Simulation summary

crystal  symmetry  method  surface energy [J/m2]
(018) V5B6 surface  Pmma  r2SCAN  3.6